Simulation summary

MnInMgCl6 (P312, no. 149) / HSE06 (remark: doubtful: it includes the strain energy of another functional's geometry) / formation enthalpy -1.46 eV per atom
orthorhombic BiSbSe3 / r²SCAN+rVV10 / formation enthalpy -0.36 eV per atom